r²SCAN run on ZnPtIrO6 (P-31c) finished: largest spin moment within a sphere = 0.96 μB
r2SCAN+U run on NiNb2O6 (#12) finished: largest spin moment within a sphere = 1.69 μB
r²SCAN run on MgFePt2 (P4/mmm) finished: largest spin moment within a sphere = 3.40 μB
r2SCAN+rVV10 run on Fr2Gd6N2Te7 (#12) finished: largest spin moment within a sphere = 6.92 μB